Calculations on PtSSe on Mo0.5W0.5S2 with HSE06 with r2SCAN's spin-orbit shift yield a calculated lower sheet's gap of 2.051 eV and a calculated upper sheet's gap of 2.111 eV. Calculations on SrCaCu2F8 (space group I-4, tetragonal) (evaluated at temperature T = 300 K) with r2SCAN meta-GGA yield a frequency below which heat is carried (50%) of 47 cm-1 and a frequency below which heat is carried (90%) of 170 cm-1. With r2SCAN meta-GGA, we obtain for YMg2Cu2 (space group P21/m, monoclinic) a states at the Fermi level per eV per atom of its element (Y 4d) of 0.89 and a states at the Fermi level per eV per atom of its element (Cu 3d) of 0.060. With r2SCAN+rVV10, we obtain for CaAuScTe3 (space group Cmcm) an energy above hull of 86 meV/atom, a cohesive energy of 4.13 eV/atom, a density of 6.76 g/cm³ and a formation energy with spin-orbit coupling of -1.162 eV/atom. With r2SCAN meta-GGA, we obtain for V2NiAl (space group P4/mmm, tetragonal) a volume of 13 Å³ per atom. With r2SCAN meta-GGA, we obtain for VNiGe (space group P63/mmc, hexagonal) a volume of 13 Å³ per atom. With r2SCAN+rVV10, we obtain for PoS (polonium monosulfide) (space group P1, triclinic) an energy above hull of 7 meV/atom, a cohesive energy of 2.77 eV/atom, a density of 6.90 g/cm³ and a formation energy with spin-orbit coupling of 0.006 eV/atom. Calculations on LiBeP (space group P4/nmm, tetragonal) (evaluated at temperature T = 300 K) with r2SCAN meta-GGA yield a cubic forces at classical thermal displacements percent of harmonic of 19, a four phonon percent of heat carrying phonons scattering of 15 and a tunnelling percent of conductivity of 3.